First-principles data

r2SCAN+rVV10 gives K₂WP₂ [Ibam, orthorhombic] a unit cell volume (Z = 4) of 554.6 Å³. DFT-PBE gives Cd2SbI [R-3m] a unit cell volume (hexagonal axes, 12 atoms) of 371.9 Å³.